DFT results

Crystal  Space group  Functional  Result
CrHfWN3  P3m1  TM  unit cell volume 60.23 Å³; number of atoms in the cell 6
CsRbPb2I6  Fm-3m  HSEsol  unit cell volume 1958 Å³; number of formula units Z 4
orthorhombic PdS2  Pbca  r2SCAN+D4  cell volume V (12 atoms) 232.3 Å³
MoGaO4  I41md  r2SCAN  cell volume V 254.6 Å³; number of formula units Z 4; volume per atom 10.61 Å³
Na2AgAsS4  I-4  HSE06  volume of the unit cell (Z = 2) 375.6 Å³
CuZn2InSe4  I-42m  PET-MAD-S 1.6+D3(BJ) (machine-learned potential)  unit cell volume (16 atoms) 371.8 Å³; volume per atom 23.23 Å³
VCr2Sn  Ama2  PBE  unit cell volume 236.3 Å³; number of formula units Z 4
NaYZn(SO4)3  R3c  r2SCAN  unit cell volume (hexagonal axes) 1547 Å³; number of atoms in the cell 108; volume per atom 14.32 Å³
Zr4InC2S  P-6m2  r2SCAN  volume of the conventional unit cell (8 atoms) 135.8 Å³
NiCu3Ru5  Imm2  MACE-MPA-0 (machine-learned potential)  unit-cell volume (Z = 2) 232.4 Å³
TcIr3PtBe3  P4mm  r2SCAN  unit cell volume 94.00 Å³; number of formula units Z 1
Ge4Te3Se  R3m  r2SCAN+rVV10  unit cell volume (hexagonal axes) 633.6 Å³; number of formula units Z 3; volume per atom 26.40 Å³
SrScNi2Ga2  P-3m1  r2SCAN  conventional cell volume 114.8 Å³; number of formula units Z 1
LiPtAl2O4  P-3m1  PBE  unit cell volume (Z = 1) 75.76 Å³
LaCuPt4  Cmmm  PBEsol  conventional cell volume 211.2 Å³; number of formula units Z 2
TaVCr4Mo2  P-4m2  r2SCAN  unit-cell volume 107.7 Å³; number of formula units Z 1
Li2CaAg2As2  R-3m  PET-OMAD-S (machine-learned potential)  conventional cell volume (hexagonal axes, 21 atoms) 381.7 Å³; volume per atom 18.18 Å³
CaLa2CoO6  P-1  r2SCAN+U  unit-cell volume 128.0 Å³; number of formula units Z 1
Ta6V2Pd  Immm  PBEsol  conventional cell volume (18 atoms) 293.6 Å³; volume per atom 16.31 Å³
Sr2BiNbO6  P4/mmm  LAK  volume of the unit cell (10 atoms) 157.0 Å³
DyHg  Pm-3m  PBEsol  conventional cell volume (2 atoms) 50.17 Å³
SrSc2O4  Cmcm  r2SCAN  unit cell volume 351.7 Å³; number of formula units Z 4; volume per atom 12.56 Å³
Mn5Ir  Cmmm  SCAN  unit cell volume (Z = 2) 163.3 Å³; volume per atom 13.61 Å³
BaMgRh2  R-3m  r2SCAN  cell volume (hexagonal axes) 300.0 Å³; number of atoms in the cell 12
Rb3CeU2Se6  C2/m  r2SCAN+rVV10  unit-cell volume 777.8 Å³; number of atoms in the cell 24; volume per atom 32.41 Å³
Ag2InSbO6  P-1  r2SCAN+rVV10  unit cell volume (Z = 4) 514.0 Å³
Sc4SnN2S  P-6m2  r2SCAN+SOC  unit cell volume (Z = 1) 125.3 Å³
A15 V3Ge  Pm-3n  LDA  cell volume V 101.5 Å³; number of formula units Z 2
Si2I5  P-1  r2SCAN+D4  unit cell volume (Z = 2) 575.0 Å³
MoCo4Al5  P4/mmm  r2SCAN  cell volume V (10 atoms) 120.1 Å³; volume per atom 12.01 Å³
CaIrAu  Imma  vdW-DF-cx  unit cell volume 229.6 Å³; number of atoms in the cell 12
Sr6Ir3Zn2Cd  Cm  r2SCAN  cell volume V 811.5 Å³; number of formula units Z 2; volume per atom 33.81 Å³